{"compound": "BaAu4Sn6", "space_group": "P-6m2", "method": "r2SCAN", "reflectivity (450 nm) [%]": 69, "reflectivity (550 nm) [%]": 71, "reflectivity (633 nm) [%]": 70, "reflectivity (650 nm) [%]": 70}
{"compound": "GaAu2Sc", "space_group": "P6_3/mmc, No. 194", "method": "r2SCAN", "wavelength of the dip in reflectivity [nm]": 580, "R_min at the reflectivity dip [%]": 43}
{"compound": "AuPdF6", "space_group": "P2_1/c, No. 14", "method": "r2SCAN", "average Bader volume of Pd [Å3]": 10.7, "average Bader volume of Au [Å3]": 18.1, "average Bader volume of F [Å3]": 13.8}
{"compound": "C12H8Ag3N3O7", "space_group": "P-1", "method": "r2SCAN+rVV10", "minimum C–H interatomic distance [angstrom]": 1.08, "minimum O–N interatomic distance [angstrom]": 1.25, "minimum C–O interatomic distance [angstrom]": 1.26, "minimum C–N interatomic distance [angstrom]": 1.34, "C–C nearest-neighbor distance [angstrom]": 1.38, "minimum Ag–O interatomic distance [angstrom]": 2.14}
{"compound": "Co2Ru4NbTa", "space_group": "Pmm2, No. 25", "method": "SevenNet-0 (machine-learned potential)", "shear modulus (VRH average) [GPa]": 45.36, "modulus of elasticity (Hill average) [GPa]": 127.9, "Poisson's ratio (Voigt–Reuss–Hill average)": 0.410, "longitudinal wave speed cL in a polycrystal [km/s]": 5.032, "polycrystalline transverse sound velocity [km/s]": 1.963, "θD^el [K]": 274.6}
{"compound": "BaCuO4", "space_group": "P-1", "method": "PBEsol", "bulk modulus K [GPa]": 54}
{"compound": "OsRe2Nb5", "space_group": "I4/mmm, No. 139", "system": "O_i", "method": "r2SCAN", "O binding energy (one added atom) [eV]": 1.47, "relaxation volume of one O interstitial [Å3]": 8.3, "ΔM_tot of the cell on adding one O atom [μ_B]": 0.00}
{"compound": "ScPd3Sn2", "space_group": "Cmmm", "method": "r2SCAN", "unscreened Drude ħω_p [eV]": 4.33, "minimum principal-axis bare plasma energy ħω_p,min [eV]": 3.36, "lowest bulk plasmon energy [eV]": 12.82, "localised surface plasmon Q factor (−ε1/ε2) for 633 nm light": 0.23, "solar absorptance of an opaque sample [%]": 38, "visible light transmission (VLT) through a 10 nm film [%]": 30}
{"compound": "Sr2CuO4", "space_group": "I4/mmm", "system": "at 4 GPa", "method": "r2SCAN", "atomic volume [Å3/atom]": 12.6}
{"compound": "GaBaF5", "space_group": "C2/c, No. 15", "method": "r2SCAN", "conduction-band effective mass [mₑ]": 0.59}
{"compound": "C7H6N4S", "space_group": "P-1, No. 2", "method": "r2SCAN+rVV10", "Bader partial charge averaged over C sites [e]": 0.41, "Bader partial charge averaged over H sites [e]": 0.06, "Bader partial charge averaged over N sites [e]": -1.05, "Bader partial charge averaged over S sites [e]": 0.92}
{"compound": "monoclinic TiO(20-1) grown on cubic SrMg(100)", "method": "r2SCAN+rVV10", "W_sep [J/m2]": 1.44, "minimum interfacial distance [angstrom]": 2.09, "junction contact potential [eV]": -0.61}
{"compound": "Zn2CuZr", "space_group": "Cmcm, No. 63", "method": "r2SCAN", "atomic volume [Å3/atom]": 15.4}
{"compound": "K3AsBr6", "space_group": "P2_1/c, No. 14", "method": "r2SCAN+rVV10 shifted to the HSE06 gap", "refractive index in the long-wavelength limit": 1.97, "electronic contribution to the dielectric constant": 3.88, "real part of the complex refractive index at 589 nm": 2.07, "Δn(λ → ∞)": 0.011, "589 nm birefringence": 0.012, "Abbe number": 13}
{"compound": "BaCaTi2O6", "space_group": "I4mm", "method": "r2SCAN+rVV10", "formation enthalpy [eV/atom]": -3.45}
{"compound": "EuRhF6", "space_group": "Fm-3m", "method": "r2SCAN", "conduction-band effective mass [mₑ]": 28.00}